First-principles data

At the r²SCAN level, c-Zr3N4 [I-43d] shows a vibrational entropy at 50 K of 5.6 J/(mol K), a vibrational entropy at 100 K of 25.2 J/(mol K), a vibrational entropy at 200 K of 75.6 J/(mol K), a vibrational entropy at 298 K of 122.5 J/(mol K), a vibrational entropy at 600 K of 226.8 J/(mol K) and a vibrational entropy at 1000 K of 311.5 J/(mol K).
At the r²SCAN level, Y3Ni4Sn2 [C2/m] shows a hull distance of 76 meV per atom, an energy of cohesion of 4.69 eV/atom, a density of states at the Fermi level of 0.54 per eV per atom, a band-structure Sommerfeld coefficient γ_band of 11.52 mJ/(mol K²), a crystal density of 7.05 g cm⁻³ and a formation enthalpy with spin-orbit coupling of -0.524 eV/atom.
At the r²SCAN level, Rh3GeBi2 [Cmc21, #36] shows a hull distance of 35 meV per atom, an energy of cohesion of 4.44 eV/atom, a density of states at the Fermi level of 0.50 per eV per atom, a band-structure Sommerfeld coefficient γ_band of 7.14 mJ/(mol K²), a crystal density of 11.64 g cm⁻³ and a formation enthalpy with spin-orbit coupling of -0.264 eV/atom.
According to PBEsol+DMFT, a (110)-oriented TiFe2Si surface [Fm-3m, #225] (thickness t = 6.0 Å) has a Sommerfeld coefficient γ of 16.272 mJ/(mol K²).